DFT results

According to PBE, Pb₂ZrSnO₆ [Amm2, No. 38] has a volume of the unit cell (Z = 2) of 291.4 Å³.

At the MEAM (force field) level, Ni₂MnFe [C2, No. 5] shows a volume of the unit cell (Z = 6) of 278.0 Å³.

At the LDA level, Mg₂HfO₄ [C2/m, No. 12] shows a volume of the unit cell of 173.0 Å³ and a number of formula units Z of 2.

At the HSE06 level, Al₄GaN₃As₂ [P1, No. 1] shows a volume of the unit cell (10 atoms) of 144.7 Å³ and a volume per atom of 14.47 Å³.

At the PBE level, NiMnTe [F-43m, No. 216] shows a volume of the unit cell (Z = 4) of 215.9 Å³.

At the BLYP level, FePt₆Cu [P4/mmm, No. 123] shows a volume of the unit cell (Z = 1) of 125.9 Å³.

According to PET-MAD-S 1.6 (machine-learned potential), Ba₂AlGa₃Se₈ [Pm, No. 6] has a volume of the unit cell of 410.2 Å³ and a number of formula units Z of 1.

According to PBE, LiMn₂FeF₈ [Immm, No. 71] has a volume of the unit cell (Z = 2) of 293.8 Å³.